| compound | space group | system | measured | theory | remark | result |
|---|---|---|---|---|---|---|
| InAlSb2 | P-4m2 | - | - | r2SCAN | - | hole Fröhlich coupling constant 0.12; electron Fröhlich coupling constant 0.092 |
| stannic sulfide | No. 227 | antisite tin on the sulfur sublattice, at the allowed chemical potentials that minimize its formation energy | - | r²SCAN with HSE06 band edges | further charges may be stable | energy of formation for net charge +4 with the electron chemical potential at the VBM -3.62 eV; energy of formation for net charge +3 with the electron chemical potential at the VBM -2.33 eV; energy of formation for net charge +2 with the electron chemical potential at the VBM -1.07 eV; energy of formation for net charge +1 with the electron chemical potential at the VBM 0.65 eV; energy of formation for net charge 0 with the electron chemical potential at the VBM 2.37 eV; energy of formation for net charge -1 with the electron chemical potential at the VBM 4.47 eV |
| Ga₄RhY | No. 51 | - | - | r2SCAN | - | DOS at EF 0.32 per eV per atom |
| AlPO4 | Cmcm | - | AlPO4 (berlinite, P3121): density 2.62 g/cm³ (calculated from X-ray cell) | r2SCAN | - | energy above the convex hull 55 meV atom⁻¹; cohesive energy per atom 5.86 eV atom⁻¹; D_calc 3.49 g cm⁻³ |
| HgI₆NpTl₂ | No. 146 | - | - | r²SCAN+rVV10 | - | E_f -0.8 eV atom⁻¹ |
| AgCaGaSr | No. 216 | - | - | r2SCAN | - | plasma frequency ωp 4.84 eV; RMS Fermi velocity 5.99 ×10⁵ m/s; interconnect figure of merit ρλ 13.2 ×10⁻¹⁶ Ω m² |
| ZrNi4Al8 | I4/mmm | - | - | r2SCAN | - | imaginary part of the interband dielectric function at 3 eV 14; imaginary part of the interband dielectric function at 5 eV 14 |
| manganese orthostannate | No. 95 | - | - | r²SCAN+U | - | shear modulus 53 GPa; elastic modulus 141 GPa |
| AlN₂STi₄ | No. 187 | - | - | HSE06 | - | computed Eg 0.0 eV |
| Ir₇Ni₅ | No. 25 | - | - | PBEsol | - | D_calc 17.87 g cm⁻³; average distance from each atom to its closest neighbor 2.555 Å; unit-cell parameter a 2.668 Å; length of lattice vector b 7.895 Å; cell length c 7.232 Å; ⟨d⟩ from the Ir site to its 12 NNs 2.632 Å |
| HfNiTe | No. 63 | - | - | r²SCAN+rVV10 | - | mean Bader atomic volume of nickel 14.5 Å^3; mean Bader atomic volume of hafnium 14.1 Å^3; mean Bader atomic volume of tellurium 34.6 Å^3 |
| CdLiO₄P | No. 33 | - | - | r2SCAN | - | electron Fröhlich coupling constant 2.73; electron polaron binding energy 153 meV; electron polaron effective mass 0.81 m_e; effective longitudinal optical phonon frequency 54 meV |